Calculated properties

Q: What does r2SCAN+rVV10 give for hexagonal KAgTe (space group P6_3/mmc, hexagonal)?
A: The distance to the convex hull is 0.0 meV atom⁻¹, the cohesive energy E_c is 2.94 eV per atom, the theoretical density is 4.95 g/cm3 and the ΔE_f with SOC is -0.736 eV per atom.